Calculated properties

Ni9Al6Si10 [Imm2]
functional: PBEsol
crystal density: 4.94 g cm⁻³
E<sub>compound</sub> − E<sub>competing</sub> phases: 21 meV atom⁻¹
N(E<sub>F</sub>): 0.23 per eV per atom

rhombohedral La-Y-Co compound LaY<sub>3</sub>Co<sub>8</sub> [R3m]
functional: r²SCAN
crystal density: 7.70 g cm⁻³

rhombohedral Al<sub>15</sub>As<sub>4</sub>Sb<sub>12</sub>W [R3m]
functional: r²SCAN+rVV10
crystal density: 4.43 g cm⁻³
E<sub>compound</sub> − E<sub>competing</sub> phases: 137 meV atom⁻¹
cohesive energy: 3.63 eV/atom

hexagonal Sr-Li-Bi compound SrLiBi [P6<sub>3</sub>/mmc]
functional: r²SCAN
crystal density: 5.670 g cm⁻³
⟨d<sub>NN</sub>⟩: 3.063 Å
lattice parameter a: 4.886 Å
c-axis length: 8.600 Å
⟨d⟩ from the Li site to its 3 NNs: 2.821 Å

amorphous Sb40S32Se28
functional: r²SCAN+rVV10
remark: a learned potential made the glass
volumetric mass density: 4.62 g cm⁻³

rhombohedral silver aluminum fluoride (Ag<sub>6</sub>AlF<sub>12</sub>) [R-3]
functional: r²SCAN
crystal density: 5.69 g cm⁻³
E<sub>compound</sub> − E<sub>competing</sub> phases: 9 meV atom⁻¹
cohesive energy: 3.45 eV/atom
N(E<sub>F</sub>): 0.21 per eV per atom

monoclinic Cd<sub>3</sub>SSe<sub>2</sub> [Cc]
functional: vdW-DF-cx
crystal density: 5.36 g cm⁻³
E<sub>compound</sub> − E<sub>competing</sub> phases: 2 meV atom⁻¹

TlCoCl3 [P63/mmc]
functional: r²SCAN+U
remark: elastically unstable
crystal density: 4.96 g cm⁻³